DFT results

| Compound | Symmetry | Theory | Density of electronic states g(E) within roughly 0.2 eV on either side of the Fermi level [states/eV per atom] | Mean carrier speed at the Fermi energy [10⁵ m/s] |
|---|---|---|---|---|
| TiCoCuIn | F$\bar{4}$3m | DFT-LDA | 0.942 | 2.383 |